Al6PdSr2 (space group P-3m1, No. 164)
functional: r2SCAN meta-GGA
conventional cell volume: 190.8 Å³
number of atoms in the cell: 9

tin tetrachloride (space group P2/c, No. 13)
functional: vdW-DF-cx
conventional cell volume (10 atoms): 269.2 Å³
volume per atom: 26.92 Å³

Al4C2SeS (space group P3m1, No. 156)
functional: r2SCAN meta-GGA
volume of the unit cell: 131.9 Å³
number of formula units Z: 1

Al2GaRu2Pt (space group Cmmm, No. 65)
functional: PET-OMat-S (machine-learned potential)
conventional cell volume: 167.2 Å³
number of atoms in the cell: 12

SnHfS4 (space group P-4m2, No. 115)
functional: DFT (PBEsol)
unit-cell volume: 124.9 Å³
number of formula units Z: 1
volume per atom: 20.81 Å³

MnRe3C (space group P3m1, No. 156)
functional: r2SCAN meta-GGA
volume of the unit cell (5 atoms): 64.00 Å³

CuCsF3 (space group P4/mbm, No. 127)
functional: SevenNet-0 (machine-learned potential)
unit cell volume (Z = 2): 174.9 Å³

Sn3Si5 (space group P-43m, No. 215)
functional: DFT (PBEsol)
volume of the conventional unit cell: 200.2 Å³
number of formula units Z: 1

SnCo4Y (space group Cmmm, No. 65)
functional: r²SCAN+rVV10
volume of the unit cell (12 atoms): 187.4 Å³

SnNiMn2 (space group F-43m, No. 216)
functional: r2SCAN meta-GGA
cell volume V: 237.3 Å³
number of atoms in the cell: 16
volume per atom: 14.83 Å³

Zn5Mg3O8 (space group Pm, No. 6)
functional: PET-MAD-S 1.6 (machine-learned potential)
unit-cell volume (16 atoms): 197.1 Å³

B15PN16 (space group C2/m, No. 12)
functional: HSE06+D3
volume of the unit cell (Z = 4): 1211 Å³
volume per atom: 9.460 Å³

AuAgGe2Se2S4 (space group Cm, No. 8)
functional: optB88-vdW
volume of the unit cell (Z = 2): 482.5 Å³

NiAu2Ag (space group Cm)
functional: DFT (PBEsol)
unit-cell volume: 245.3 Å³
number of formula units Z: 4

Nb5SiB2 T2 phase
functional: r2SCAN meta-GGA
volume of the conventional unit cell: 454.4 Å³
number of formula units Z: 4

TiPb2Se2S2 (space group Fmm2, No. 42)
functional: r2SCAN meta-GGA
volume of the unit cell (Z = 4): 855.2 Å³

Ni4PdCo2Ru (space group P-4m2, No. 115)
functional: r2SCAN meta-GGA
remark: doubtful
unit cell volume (8 atoms): 94.65 Å³

Mo4S4Se3Te (space group P3m1)
functional: GFN1-xTB (tight binding)
remark: doubtful: it relaxed to a cell whose proportions differ from the given one's by over 8%
unit cell volume (12 atoms): 225.3 Å³

AlLi3S3 (space group C2/m, No. 12)
functional: r²SCAN+rVV10
volume of the unit cell: 495.9 Å³
number of formula units Z: 4

Mn2Ag2ZnO6 (space group R-3, No. 148)
functional: DFT (PBEsol)
unit cell volume (hexagonal axes, 33 atoms): 373.1 Å³

ZnMg5Te6 (space group P-31m, No. 162)
functional: PET-MAD-S 1.6 (machine-learned potential)
volume of the conventional unit cell (12 atoms): 311.6 Å³

BiO2 (space group C2/c)
functional: HSE06 hybrid DFT
volume of the unit cell: 357.8 Å³
number of atoms in the cell: 24
volume per atom: 14.91 Å³

Zr4Co3Ga (space group P4/mmm)
functional: DFT (PBEsol)
volume of the unit cell (Z = 1): 129.4 Å³

TiAuZn2 (space group F-43m)
functional: r2SCAN meta-GGA
conventional cell volume: 245.4 Å³
number of formula units Z: 4

AlIn2B3N6 (space group P-6, No. 174)
functional: PBE+D3(BJ)
cell volume V (Z = 1): 152.4 Å³
volume per atom: 12.70 Å³

Sc2O2Se (space group Immm, No. 71)
functional: MACE-MPA-0 (machine-learned potential)
unit-cell volume: 169.6 Å³
number of atoms in the cell: 10

Ca2La2AlGaS8 (space group Pm)
functional: DFT (PBEsol)
conventional cell volume (14 atoms): 315.9 Å³

Zn2Cd2Se3Te (space group Pm)
functional: optB88-vdW
unit cell volume (8 atoms): 223.0 Å³

ScNaTe2 (space group P-3m1, No. 164)
functional: PET-OMAD-S (machine-learned potential)
unit cell volume: 112.4 Å³
number of atoms in the cell: 4

K2YO6I (space group Fm-3m)
functional: MACE-MPA-0 (machine-learned potential)
cell volume V: 584.2 Å³
number of atoms in the cell: 40
volume per atom: 14.61 Å³

ε-Ti2N (space group P42/mnm)
functional: DFT (PBEsol)
unit cell volume: 72.49 Å³
number of atoms in the cell: 6
volume per atom: 12.08 Å³

AlGa6PSb6 (space group Imm2, No. 44)
functional: DFT (PBEsol)
unit cell volume: 761.9 Å³
number of formula units Z: 2